Compound; Case; Method; Seebeck coefficient (1e+18 cm⁻³ doping, 300 K) [μV K⁻¹]; Seebeck coefficient (1e+19 cm⁻³ doping, 300 K) [μV K⁻¹]; Seebeck coefficient (1e+20 cm⁻³ doping, 300 K) [μV K⁻¹]
melilite-type Sr2ZnGe2OS6; electron carriers; HSE06 + SOC; -335; -154; -62